DFT results

Within r2SCAN meta-GGA, CsRb3Cd4O2S4 in P1 is found to have a directional harmonic mean hole mass ⟨1/m<sub>h</sub>*⟩⁻¹ of 0.899 m0. Within r2SCAN meta-GGA, LaY3Mg in C2/m is found to have a magnitude of the Mg quadrupole coupling constant of 0.828 MHz and a highest Mg NQR frequency of 0.230 MHz.